With r²SCAN, we obtain for NaZn13-type LaCo₁₃ a nearest neighbours (Co–Co) of 2.38 Å and a nearest neighbours (La–Co) of 3.27 Å.
With r²SCAN+U, we obtain for CuPd₂O₅ (space group C2/c) a nearest neighbours (Cu–O) of 1.80 Å and a nearest neighbours (Pd–O) of 1.94 Å.
With r²SCAN, we obtain for CaPb₂(BO₃)₂ (space group C2/m) a nearest neighbours (B–O) of 1.35 Å, a nearest neighbours (Ca–O) of 2.32 Å and a nearest neighbours (Pb–O) of 2.44 Å.
With r²SCAN+U, we obtain for CoHPO₄·H₂O (space group R3̄) a nearest neighbours (H–O) of 0.98 Å, a nearest neighbours (P–O) of 1.52 Å and a nearest neighbours (Co–O) of 2.05 Å.
With r²SCAN, we obtain for Nb₄SnB₃ (space group P6₃/mmc) a nearest neighbours (Nb–B) of 2.24 Å and a nearest neighbours (Nb–Sn) of 2.96 Å.
With r²SCAN+rVV10, we obtain for InTeSe₃ (space group P2₁/m) a nearest neighbours (In–Se) of 2.66 Å and a nearest neighbours (Te–Se) of 2.66 Å.
Calculations on Sc₆Rh₅Si (space group Cmmm) with r²SCAN yield a nearest neighbours (Sc–Rh) of 2.77 Å and a nearest neighbours (Sc–Si) of 2.81 Å.
Calculations on Ca₃IrCu₂ (space group Pnma) with r²SCAN yield a nearest neighbours (Ir–Cu) of 2.44 Å and a nearest neighbours (Ca–Ir) of 2.91 Å.
Calculations on Cs₄CaPu₃O₁₂ (space group Im3̄m) with r²SCAN yield a nearest neighbours (Pu–O) of 1.91 Å, a nearest neighbours (Ca–O) of 2.47 Å and a nearest neighbours (Cs–O) of 3.10 Å.
Calculations on FeNi3Pd (space group P-1) with r²SCAN yield a nearest neighbours (Fe–Ni) of 2.43 Å and a nearest neighbours (Ni–Pd) of 2.55 Å.
With r²SCAN, we obtain for ZnPt₃O₆ (space group Cmmm) a nearest neighbours (Pt–O) of 1.97 Å and a nearest neighbours (Zn–O) of 2.17 Å.
With r²SCAN, we obtain for TiCoPdAl (space group F4̄3m) a nearest neighbours (Co–Al) of 2.62 Å, a nearest neighbours (Ti–Co) of 2.62 Å and a nearest neighbours (Ti–Pd) of 2.62 Å.
Calculations on C₁₂H₁₅NO₄S (space group P1̄) with r²SCAN+rVV10 yield a nearest neighbours (H–N) of 1.02 Å, a nearest neighbours (C–H) of 1.08 Å, a nearest neighbours (C–O) of 1.21 Å, a nearest neighbours (C–C) of 1.34 Å and a nearest neighbours (O–S) of 1.44 Å.
With r²SCAN, we obtain for La₁₂Fe₆Sn (space group Im3̄) a nearest neighbours (Fe–Fe) of 2.21 Å, a nearest neighbours (La–Fe) of 2.90 Å and a nearest neighbours (La–Sn) of 3.69 Å.
Calculations on Rh₇Sb (space group Fm3̄m) with r²SCAN yield a nearest neighbours (Rh–Rh) of 2.73 Å and a nearest neighbours (Rh–Sb) of 2.73 Å.
With r²SCAN+U, we obtain for barium chromate(V) (space group Cc) a nearest neighbours (Cr–O) of 1.68 Å and a nearest neighbours (Ba–O) of 2.63 Å.
With r²SCAN+rVV10, we obtain for Ga₂TeSeS (space group Cc) a nearest neighbours (Ga–Se) of 2.34 Å, a nearest neighbours (Ga–S) of 2.35 Å and a nearest neighbours (Ga–Te) of 2.60 Å.
With r²SCAN+rVV10, we obtain for BiSn₂S₄ (space group R3̄m) a nearest neighbours (Sn–S) of 2.63 Å and a nearest neighbours (Bi–S) of 2.83 Å.
Calculations on Rb₂Tl₂Se₃ (space group C2/m) with r²SCAN+rVV10 yield a nearest neighbours (Tl–Se) of 2.76 Å and a nearest neighbours (Rb–Se) of 3.40 Å.
Calculations on Li₂Cu₂UTe₄ (space group C2/m) with r²SCAN+rVV10 yield a nearest neighbours (Cu–Te) of 2.63 Å, a nearest neighbours (Li–Cu) of 2.81 Å and a nearest neighbours (U–Te) of 3.04 Å.
With r²SCAN+rVV10, we obtain for C₂₁H₁₄INO₂S (space group P1̄) a nearest neighbours (C–H) of 1.08 Å, a nearest neighbours (C–N) of 1.30 Å, a nearest neighbours (C–C) of 1.35 Å, a nearest neighbours (O–S) of 1.44 Å and a nearest neighbours (C–I) of 2.11 Å.
Calculations on CuNiI4 (space group C2) with r²SCAN+U+rVV10 yield a nearest neighbours (Ni–I) of 2.55 Å and a nearest neighbours (Cu–I) of 2.56 Å.
With r²SCAN+rVV10, we obtain for Ba₂CeBr₈ (space group C2/m) a nearest neighbours (Ce–Br) of 2.78 Å and a nearest neighbours (Ba–Br) of 3.10 Å.
With r²SCAN+U+rVV10, we obtain for Ni(NH₂SO₃)₂·4H₂O (space group P1̄) a nearest neighbours (H–O) of 0.97 Å, a nearest neighbours (N–H) of 1.03 Å, a nearest neighbours (S–O) of 1.45 Å and a nearest neighbours (Ni–O) of 2.05 Å.
Calculations on Mn2AuSe4 (space group Fd-3m) with r²SCAN yield a nearest neighbours (Au–Se) of 2.54 Å and a nearest neighbours (Mn–Se) of 2.56 Å.
With r²SCAN, we obtain for WPt₂ (space group Immm) a nearest neighbours (Pt–Pt) of 2.71 Å and a nearest neighbours (W–Pt) of 2.77 Å.
Calculations on LiTl(NO₃)₂ (space group C2/c) with r²SCAN yield a nearest neighbours (N–O) of 1.25 Å, a nearest neighbours (Li–O) of 2.03 Å and a nearest neighbours (Tl–O) of 2.76 Å.
Calculations on CaLaMnSnO6 (space group P1) with r²SCAN+U yield a nearest neighbours (Mn–O) of 1.93 Å, a nearest neighbours (Sn–O) of 2.02 Å, a nearest neighbours (Ca–O) of 2.35 Å and a nearest neighbours (La–O) of 2.38 Å.
With r²SCAN, we obtain for BaRhSbO₆ (space group P312) a nearest neighbours (Rh–O) of 1.96 Å, a nearest neighbours (Sb–O) of 1.99 Å and a nearest neighbours (Ba–O) of 2.70 Å.
With r²SCAN+rVV10, we obtain for C₁₃H₁₃IO₄S (space group P1̄) a nearest neighbours (C–H) of 1.08 Å, a nearest neighbours (C–O) of 1.21 Å, a nearest neighbours (C–C) of 1.36 Å, a nearest neighbours (O–S) of 1.51 Å and a nearest neighbours (C–I) of 2.10 Å.
Calculations on zinc orthotellurate (space group R3̄) with r²SCAN yield a nearest neighbours (Te–O) of 1.92 Å and a nearest neighbours (Zn–O) of 2.00 Å.
With r²SCAN, we obtain for La₄PdZn₃ (space group P4/mmm) a nearest neighbours (La–Pd) of 3.18 Å and a nearest neighbours (La–Zn) of 3.23 Å.